Calculated properties

At the r2SCAN meta-GGA level, tetragonal Ga<sub>2</sub>ZnFe<sub>5</sub> (space group #139) shows an absolute value of the nuclear quadrupole coupling constant of gallium of 19.4 MHz and a highest pure quadrupole resonance frequency of gallium of 9.72 MHz.